Task: estimate the HSE06 + spin-orbit coupling result for the SiGe (Ge fraction 0.40625)/SiGe (Ge fraction 0.125) heterojunction (substrate: Si0.875Ge0.125(001)).
Answer: band offset CBM(Si0.875Ge0.125) − CBM(Si0.59375Ge0.40625) -0.115 eV, band offset VBM(Si0.59375Ge0.40625) − VBM(Si0.875Ge0.125) 0.295 eV, theoretical energy gap of Si0.59375Ge0.40625 0.892 eV and theoretical energy gap of Si0.875Ge0.125 1.07 eV

Task: estimate the r²SCAN result for SrEr2S4 (space group Pnma).
Answer: ion-clamped dielectric constant 5.48, ε_ionic 9.69, refraction index 2.34, refractive index anisotropy (Δn) 0.074, reflectance R (hν < E_g) 0.161 and electronic polarizability 24.1 Å³ per formula unit

Task: estimate the r²SCAN result for In3Pd4MgSr2 (space group P-4m2).
Answer: E_f -0.67 eV/atom

Q: What does r²SCAN give for Sc22Ge20C (space group I4mm) (spin-restricted)?
A: The theoretical energy band gap is 0.00 eV.

Q: What does HSE give for RhAuSe4 (space group P2/m)?
A: The theoretical E_g^dir is 1.23 eV, the theoretical band gap with SOC is 0.39 eV and the theoretical minimum direct band gap with spin-orbit coupling is 1.22 eV.

Q: What does r2SCAN+rVV10 give for GaIrV (10-10) (space group P-62m) (slab thickness = 12.4 Å)?
A: The workfunction is 4.72 eV.

Q: What does r2SCAN with HSE06 band edges give for cobalt substituting for germanium in GeS2 (space group I-42d)?
A: The number of singly occupied orbitals in the +1 charge state is 0.00, the number of singly occupied orbitals in the 0 charge state is 3, the number of singly occupied orbitals in the -1 charge state is 4, the number of singly occupied orbitals in the -2 charge state is 3 and the number of singly occupied orbitals in the -3 charge state is 4.

Task: estimate the r2SCAN+rVV10 shifted to the HSE06 gap result for InTeI (space group P21/c).
Answer: theoretical absorption edge offset above E_g 0.14 eV, direct absorption edge (α = 10 μm⁻¹) 2.87 eV, direct absorption coefficient at 589 nm 0.00 per μm and photovoltaic efficiency limit of a 0.5 μm film from direct optical transitions 11.4 %

Task: estimate the r2SCAN+rVV10 result for GeO (space group P4/nmm).
Answer: density 5.251 g/cm³, ⟨d_NN⟩ 1.903 Å, lattice constant a 3.170 Å, lattice constant c 5.579 Å and mean distance between the oxygen site and the 6 closest atoms 2.290 Å

Q: What does r2SCAN+U give for Pu3NaRb4O8 (space group C2/m)?
A: The total spin magnetization with SOC is 12.56 μB per formula unit.

Task: estimate the r²SCAN result for amorphous Si28.7Ta4.7O62N4.7 (remark: a learned potential made the glass).
Answer: E_form -2.745 eV/atom

Q: What does rigid-ion Morse (force field) give for Sr2SiGeO6 (space group P21)?
A: The softest optical mode frequency at q = 0 (negative if unstable) is 32.03 cm⁻¹.

Task: estimate the PBEsol+DMFT result for a neutral hafnium self-interstitial in TiZrHf2O8 (space group P-42m) (24 atoms per supercell).
Answer: largest long-lived d-shell local moment in the paramagnetic state 0.073 μ_B and largest unscreened (instantaneous) d-shell local moment 1.270 μ_B

Q: What does r²SCAN give for CaY3Se4 (space group Cmmm)?
A: The shear modulus is 41.9 GPa, the Young's modulus E is 106 GPa, the ν is 0.27, the density is 5.33 g/cm³, the inverse volume compressibility is 75.5 GPa and the elastic anisotropy index Aᵁ is 1.8.

Task: estimate the r2SCAN+rVV10 result for PbSe2 (space group P-3m1).
Answer: interlayer sliding barrier 11.11 meV Å⁻² and energy barrier for interlayer sliding at the more resistant gap if two exist 11.11 meV Å⁻²

Q: What does r²SCAN give for Sr10Mg5W2Mo3O30 (space group C2/m)?
A: The electron band mass is 1.40 m₀.